ordered In₀.₇₅Al₀.₂₅Sb₀.₂₅As₀.₇₅ (space group Cm) by r2SCAN → cell volume V (16 atoms) 456.1 Å³, volume per atom 28.51 Å³
Ba₃GeN₃H (space group P6̄m2) by HSE06 → cell volume V (8 atoms) 153.4 Å³, volume per atom 19.18 Å³
Nd4InSbS9 (space group P43212) by rVV10 → volume of the conventional unit cell 2965 Å³, number of atoms in the cell 120
Bi7O5F11 (space group C2) by HSE06+D3 → unit cell volume 668.4 Å³, number of formula units Z 2, volume per atom 14.53 Å³
B2 CdSc (space group Pm3̄m) by r2SCAN → unit-cell volume 43.79 Å³, number of atoms in the cell 2, volume per atom 21.89 Å³
Ag3AsO3 (space group R3c) by SevenNet-0 (machine-learned potential) → volume of the conventional unit cell (hexagonal axes, Z = 6) 610.1 Å³
Rh8B (space group Fm-3m) by r2SCAN → cell volume 475.2 Å³, number of formula units Z 4
Zr₃GeO₈ (space group Amm2) by r2SCAN → volume of the conventional unit cell (Z = 2) 265.9 Å³, volume per atom 11.08 Å³
HfBi₂La₂CaO₄ (space group Amm2) by r2SCAN → cell volume V (Z = 2) 425.2 Å³
AlInCu₂OSe₃ (space group P1) by MACE-MPA-0+D3(BJ) (machine-learned potential) → conventional cell volume 156.9 Å³, number of formula units Z 1
Sc₆Ca₂O (space group Fm3̄m) by r2SCAN → unit cell volume (36 atoms) 881.3 Å³, volume per atom 24.48 Å³
SnGaNi (space group Cmce) by r2SCAN → unit cell volume (Z = 8) 404.2 Å³